Task: estimate the optB88-vdW result for Al₂AsSb (P-4m2).
Answer: cell volume 89.58 Å³ and number of formula units Z 1

Q: What does SevenNet-l3i5 (machine-learned potential) give for Cs₂PtCl₃I₃ (R3m)?
A: The cell volume (hexagonal axes) is 1070 Å³, the number of atoms in the cell is 27 and the volume per atom is 39.62 Å³.

Task: estimate the DFT-r2SCAN result for La₂BN₃ (P2₁).
Answer: cell volume 181.6 Å³ and number of atoms in the cell 12

Q: What does DFT-PBE give for Ga₂AsBi (P-4m2)?
A: The cell volume (4 atoms) is 113.7 Å³.

Task: estimate the DFT-PBE result for plumboselite (Pb₃O₂(SeO₃)).
Answer: cell volume (36 atoms) 719.6 Å³

Task: estimate the PET-MAD-S 1.6 (machine-learned potential) result for GaAl₂BN₄ (I-42m).
Answer: cell volume 149.3 Å³ and number of formula units Z 2

Task: estimate the DFT-r2SCAN result for Cd4SSe2Te (Amm2).
Answer: cell volume 472.1 Å³ and number of atoms in the cell 16

Q: What does r2SCAN+rVV10 give for Pb2BiNbO6 (Amm2)?
A: The cell volume is 330.3 Å³ and the number of formula units Z is 2.

Task: estimate the r2SCAN+rVV10 result for Pb₃Bi₂ (R-3m).
Answer: cell volume (hexagonal axes, 15 atoms) 457.7 Å³ and volume per atom 30.51 Å³

Q: What does DFT-r2SCAN give for FeNi5Ir2 (Pbam)?
A: The cell volume (Z = 2) is 188.8 Å³.

Task: estimate the DFT-PBEsol result for ordered CdS₀.₅Te₀.₅ (P-4m2).
Answer: cell volume 117.3 Å³ and number of atoms in the cell 4

Q: What does PET-OMAD-S (machine-learned potential) give for thallium monoselenide (Fm-3m)?
A: The cell volume is 209.7 Å³ and the number of formula units Z is 4.